{"compound": "C10H22Br2N4O2", "space_group": "P-1", "method": "r2SCAN+rVV10", "elastic constant C45 [GPa]": 0.6, "elastic constant C46 [GPa]": 0.6, "elastic constant C56 [GPa]": -0.5}
{"compound": "BiMgVO₅", "space_group": "P2₁/c", "system": "holes", "method": "HSE06+SOC", "(PF/τ)_max (300 K) [×10¹⁰ W/(m K² s)]": 16, "(PF/τ)_max (600 K) [×10¹⁰ W/(m K² s)]": 21, "(PF/τ)_max (900 K) [×10¹⁰ W/(m K² s)]": 22}
{"compound": "HP3-silicon disulfide", "method": "GW (G0W0@r2SCAN)", "calculated minimum direct energy gap [eV]": 4.99, "Z factor at the valence band edge": 0.77, "renormalisation factor Z at the conduction-band minimum": 0.81}
{"compound": "Au₂O(SeO₃)₂", "space_group": "Pba2", "method": "r2SCAN+rVV10 shifted to the HSE06 gap", "n∞": 2.20, "ε∞": 4.84, "index of refraction n for 589 nm light": 2.29, "Δn(λ → ∞)": 0.242, "optical birefringence at 589 nm": 0.277, "Vd": 17}
{"compound": "CuGa₂AsS₂", "space_group": "I-4m2", "method": "DFT-r2SCAN", "band center of the strongest IR absorption [cm^-1]": 274, "integrated intensity of the strongest infrared absorption band [km/mol]": 462, "summed IR intensity ΣI_IR [km/mol]": 1431, "highest polar longitudinal optical phonon frequency [cm^-1]": 329}
{"compound": "TiFePt₂ (111) surface", "space_group": "P4/mmm", "method": "DFT-r2SCAN", "work function φ [eV]": 4.82}
{"compound": "P63/mmc PtSn(10-11) on Pnnm RuP2(101)", "method": "r2SCAN+rVV10 with HSE06 band edges", "remark": "this method failed a lab check: a barrier's change between two metals on one substrate", "Schottky barrier height for electrons [eV]": 0.577, "Schottky barrier height for holes [eV]": 0.469}
{"compound": "SrIrGe₂", "space_group": "Cmcm", "method": "DFT-r2SCAN", "density of states at the Fermi level with spin-orbit coupling [per eV per atom]": 0.42}
{"compound": "LaZrSe3", "space_group": "Cmcm", "method": "r2SCAN+rVV10", "unscreened free-electron (Drude) plasma energy [eV]": 2.58, "smallest principal value of unscreened ħω_p [eV]": 1.14, "lowest-energy plasmon [eV]": 16.96, "solar absorptivity of the opaque material [%]": 68, "visible light transmittance of a 10 nm film [%]": 67, "hyperbolic window width [eV]": 0.68}
{"compound": "Ba2BiSb3Se8", "space_group": "Cm", "method": "rev-vdW-DF2", "remark": "doubtful: the gap is so narrow that the bands may be crossed or inverted", "calculated direct band gap [eV]": 0.353}
{"compound": "fluorite calcium fluoride", "system": "Na-Na pair (Na_Ca–Na_Ca)", "method": "DFT-HSE06", "(+/0) defect level above the top of the valence band [eV]": 0.67, "(+/0) defect level below the bottom of the conduction band [eV]": 8.78, "(0/−) defect level above the top of the valence band [eV]": 1.31, "(0/−) defect level below the bottom of the conduction band [eV]": 8.14, "(−/2−) defect level above the top of the valence band [eV]": 2.05, "(−/2−) defect level below the bottom of the conduction band [eV]": 7.40}
{"compound": "LiZr₈CoPd₈Pb₈", "space_group": "P-42m", "system": "double counting: fixed, bands: r2scan, kelvin: 600", "method": "r2SCAN+DMFT at 600 K with a fixed double counting", "relative DMFT spectral weight of the magnetic ions at the poorer gap edge (taken as 0 for no gap or a gap set by a wide band) [%]": 0.00}